Task: estimate the r2SCAN result for GaAgBa2 (Amm2, #38).
Answer: conventional cell volume (8 atoms) 285.6 Å³

Task: estimate the optPBE-vdW result for BaPtCuGe2 (I-4m2).
Answer: unit cell volume (10 atoms) 220.8 Å³

Q: What does HSE12s give for Ru3YB2 (P6/mmm, #191)?
A: The unit cell volume is 76.87 Å³ and the number of atoms in the cell is 6.

Task: estimate the PBEsol result for ordered In0.5Ga0.5TaO4 (Cm, #8).
Answer: unit cell volume 321.8 Å³ and number of atoms in the cell 24

Q: What does MACE-MPA-0 (machine-learned potential) give for orthorhombic ruthenium diboride?
A: The unit cell volume (Z = 2) is 53.33 Å³.

Q: What does SevenNet-l3i5 (machine-learned potential) give for Bi2Rb (Fd-3m, #227)?
A: The unit cell volume is 913.0 Å³ and the number of atoms in the cell is 24.

Q: What does revTPSS give for MnTi (Pm-3m, #221)?
A: The unit-cell volume (Z = 1) is 26.04 Å³.

Task: estimate the PET-OMat-S (machine-learned potential) result for USbSe (P4/nmm, #129).
Answer: unit cell volume (Z = 2) 150.4 Å³

Task: estimate the HSE06 result for MoPbSe4 (P-1, #2).
Answer: cell volume 315.2 Å³, number of atoms in the cell 12 and volume per atom 26.27 Å³

Task: estimate the SevenNet-0 (machine-learned potential) result for Ni3CoNb2Si4 (C222, #21).
Answer: volume of the conventional unit cell (Z = 2) 262.4 Å³

Q: What does vdW-DF-cx give for bcc elemental potassium?
A: The cell volume (2 atoms) is 148.5 Å³.

Task: estimate the EAM (force field) result for Fe3Ta2Zr (P4/mmm, #123).
Answer: cell volume V (Z = 1) 86.59 Å³ and volume per atom 14.43 Å³